DFT results

When the 121Sb Mössbauer spectrum of Au6MgSb (P4/mmm) is calculated with DFT-r2SCAN, the Sb isomer shift relative to InSb is -2.80 mm/s, the Mössbauer quadrupole coupling of antimony is -3.63 mm/s, the electric field gradient (EFG) Vzz at antimony nuclei is 8.28 ×10²¹ V/m² and the ηQ(Sb) is 0.00. When a (100)-oriented BaNb8O14 surface (Pbam) is calculated with DFT-r2SCAN, the surface energy is 1.39 J/m^2. When NaO8Pd6Y (Pm-3) is calculated with DFT-r2SCAN, the yttrium 4d occupation number per atom is 1.2, the mean energy of the filled yttrium 4d states measured from the Fermi level is -4.85 eV, the palladium 4d occupation number per atom is 8.6, the mean energy of the filled palladium 4d states measured from the Fermi level is -3.10 eV, the oxygen 2p occupation number per atom is 4.9 and the mean energy of the filled oxygen 2p states measured from the Fermi level is -4.94 eV. When B2O6PRb (I-42d) is calculated with DFT-r2SCAN, the cell volume per atom is 11.3 Å³/atom.